Simulation summary

1. Al2CNY6 (Fm-3m, cubic): r²SCAN interband ε2 (0.5 eV) 0.00, interband ε2 (0.75 eV) 1.9, interband ε2 (1 eV) 10, interband ε2 (1.25 eV) 14, interband ε2 (1.5 eV) 16, interband ε2 (2 eV) 23